DFT results

| formula | space group | functional | remark | formation enthalpy [eV/atom] |
|---|---|---|---|---|
| FeCo$_2$Zn intermetallic | No. 225 | PBEsol | - | 0.0 |
| sodium indium sulfide (NaInS$_2$) | No. 115 | HSE06 | - | -1.0 |
| barium titanium tin oxide (Ba$_2$TiSnO$_6$) | No. 225 | r2SCAN | - | -2.9 |
| Ge$_2$SnS$_3$ | No. 164 | LDA | - | -0.5 |
| LuCd3 | Cmcm | r2SCAN | - | -0.3 |
| Rh$_2$Ru$_3$FeTi$_2$B$_2$ | No. 55 | r2SCAN | - | -0.6 |
| CaLa5Mg4 | P4/mmm | r2SCAN | - | -0.1 |
| hafnium tantalum carbide (HfTa$_2$C$_3$) | No. 71 | r2SCAN | - | -0.9 |
| MoMn$_2$Pt intermetallic | No. 123 | TM | doubtful: it relaxed to a cell whose proportions differ from the given one's by over 8% | -0.1 |
| yttrium iron germanide (YFe$_4$Ge$_2$) | No. 136 | r2SCAN | - | -0.3 |
| nickel titanium oxide (Ni$_6$TiO$_8$) | No. 63 | HSE06 | - | -1.8 |
| Cd$_2$SSe | No. 122 | r2SCAN | - | -0.8 |